With r²SCAN+rVV10, we obtain for orthorhombic O₄Sc₂Sn (Immm) a crystallographic density Dx of 4.80 g/cm3, an E_hull (compound itself excluded from the hull) of 181 meV atom⁻¹ and a cohesive energy of 6.36 eV per atom. Calculations on amorphous (In₂O₃)₀.₆₅₃(SiO₂)₀.₃₄₇ with r²SCAN+rVV10 (remark: a learned potential made the glass) yield a dens. of 5.964 g/cm3, an elastic modulus of 96.108 GPa, a mean cation coordination number of 5.303, an average bond distance of 2.075 Å and a formation energy E_f of -2.054 eV per atom. With r²SCAN+rVV10, we obtain for AuGaHfS4 (Imma) a crystallographic density Dx of 6.54 g/cm3, a cohesive energy of 4.54 eV per atom and a total DOS at the Fermi energy of 0.372 per eV per atom. With DFT (r2SCAN), we obtain for tetragonal ordered Hf₀.₅Ti₀.₅Rh (I4/mmm) a crystallographic density Dx of 11.22 g/cm3, an E_hull (compound itself excluded from the hull) of 83 meV atom⁻¹, a cohesive energy of 6.29 eV per atom and a total DOS at the Fermi energy of 1.20 per eV per atom. With DFT (r2SCAN), we obtain for rhombohedral ordered OsGe₀.₂₅Si₀.₇₅ (R3) a crystallographic density Dx of 13.81 g/cm3, an E_hull (compound itself excluded from the hull) of 54 meV atom⁻¹ and a cohesive energy of 6.49 eV per atom. Calculations on orthorhombic CuSi₃Sr₃Zn₂ (Cmcm) with DFT (r2SCAN) yield a crystallographic density Dx of 4.26 g/cm3, an E_hull (compound itself excluded from the hull) of 1 meV atom⁻¹, a cohesive energy of 3.40 eV per atom and a total DOS at the Fermi energy of 0.19 per eV per atom. Calculations on Fe₇₂Zr₁₃Co₆P₉ glass (at.%) with DFT (r2SCAN) (remark: a learned potential made the glass) yield a mass density ρm of 7.30 g/cm3. Calculations on rhombohedral IrO₃Sr (R-3c) with DFT (r2SCAN) yield a crystallographic density Dx of 8.87 g/cm3. With DFT-LDA, we obtain for HfMoSb4 (Cm) a crystallographic density Dx of 9.62 g/cm3, an E_hull (compound itself excluded from the hull) of 5 meV atom⁻¹ and a total DOS at the Fermi energy of 0.14 per eV per atom. When KCuO (KAgO type, I-4m2) is measured, the density is 3.32 g/cm³ (X-ray density). Calculations on KCuO (I4/mmm) with r²SCAN+U+rVV10 yield a crystallographic density Dx of 3.43 g/cm3 and an E_hull (compound itself excluded from the hull) of -58 meV atom⁻¹. With DFT (r2SCAN), we obtain for Mn2O2(CN2) (C2/m) a crystallographic density Dx of 4.09 g/cm3. Calculations on amorphous (In₂O₃)₀.₈₀₂(SiO₂)₀.₁₉₈ with r²SCAN+rVV10 (remark: a learned potential made the glass) yield a dens. of 6.400 g/cm3, an elastic modulus of 100.589 GPa, a mean cation coordination number of 5.455, an average bond distance of 2.118 Å and a formation energy E_f of -1.919 eV per atom.